First-principles data

Bi2ZnZrO6 [R3], electrons by HSE06+SOC -> thermoelectric power at 900 K and a carrier density of 1e+18 cm⁻³ -696 μV/K, thermoelectric power at 900 K and a carrier density of 1e+19 cm⁻³ -498 μV/K, thermoelectric power at 900 K and a carrier density of 1e+20 cm⁻³ -302 μV/K, thermoelectric power at 900 K and a carrier density of 1e+21 cm⁻³ -123 μV/K